compound & symmetry & theory & result \\
\hline
FrRb$_4$Br$_5$ & Immm & r2SCAN+rVV10 & conduction-band effective mass 0.38 m_e \\
In2Ir2O7 & Fd-3m & DFT (r2SCAN) & formation energy per atom -1.3 eV per atom \\
Fm-3m TaN(100) on P21/c As2S3(010) & - & r2SCAN+rVV10 & shortest nearest-neighbor distance across the interface 2.29 angstrom; interfacial dipole shift -2.05 eV \\
Li$_7$NbN$_4$ & P4$_2$/nmc & r2SCAN shifted to the HSE06 gap & lowest photon energy with direct absorption coefficient α$_{dir}$ ≥ 1 μm⁻¹ 4.46 eV; computed absorption onset energy minus bandgap 0.49 eV; lowest photon energy with direct absorption coefficient α$_{dir}$ ≥ 10 μm⁻¹ 4.77 eV; direct contribution to the absorption coefficient at 589 nm 0.00 per μm; maximum theoretical PV efficiency for a 0.5-micrometer-thick absorber (direct absorption only) 0.0 % \\
RbCN$_3$O$_6$ & P2$_1$/c & DFT (r2SCAN) & number of electrons in occupied 2p states per O atom 4.4; mean energy of the filled oxygen 2p states measured from the valence band edge -3.19 eV \\
antifluorite Na2Se & Fm-3m & r2SCAN+rVV10 & F$_{vib}$(50 K) 27 meV atom⁻¹; F$_{vib}$(100 K) 22 meV atom⁻¹; F$_{vib}$(200 K) 1 meV atom⁻¹; F$_{vib}$(298 K) -31 meV atom⁻¹; F$_{vib}$(600 K) -173 meV atom⁻¹; F$_{vib}$(1000 K) -421 meV atom⁻¹ \\
Mg2VNi9 & P4/mmm & DFT (r2SCAN) & optical reflectivity R at 450 nm 67 %; optical reflectivity R at 550 nm 69 %; optical reflectivity R at 633 nm 70 %; optical reflectivity R at 650 nm 71 % \\
LaIrZn$_2$ & R3m & DFT (r2SCAN) & unscreened Drude ħω_p 4.31 eV; lowest bare plasma energy over all polarisations 3.43 eV; lowest plasmon energy ħω_pl 12.49 eV; −ε$_1$/ε$_2$ at 633 nm 0.43; total solar absorptance of an opaque surface 39 %; visible transmittance T$_{vis}$ at a film thickness of 10 nm 29 % \\